Calculated properties

* monoclinic tantala (space group Cm, no. 8): SevenNet-l3i5 (machine-learned potential) unit cell volume (Z = 6) 555.2 Å³